Calculated properties

PdGeBi (C2/m) was studied in r2SCAN+rVV10, where its centre-to-centre layer separation in the crystal equals 8.31 Å and its shortest distance between atoms in adjacent layers equals 3.47 Å.